Computed values

compound  space group  system  theory  result
SrAg2GeO4  I222  -  DFT (LDA)  density of states N(E) averaged over approximately E_F ± 0.2 eV 0.047 states/eV per atom
NiGeSbO₆  P3̄1c, No. 163  -  r²SCAN+U shifted to the HSE06 gap  index of refraction at 589 nm for light polarized perpendicular to the c-axis 1.29; refractive index at 589 nm for light polarized along c 0.39
vanadium aluminium carbide MAX phase  P6₃/mmc, No. 194  (101̄0)-oriented surface  RPBE  RPBE ΔE_ads(*N) -1.15 eV; RPBE ΔE_ads(*O) -1.75 eV; DFT-RPBE ΔΔE_ads(N − O) 0.60 eV
PuSi (plutonium monosilicide)  Pnma, No. 62  (100)-oriented surface, terminated by Pu over Si  DFT (r2SCAN)  shift of the outer Pu atoms toward the vacuum, relative to the slab midplane -0.16 angstrom